{"compound": "MnSe", "space_group": "P63/mmc", "method": "LAK", "magnetic moment [μB per formula unit]": 0.00}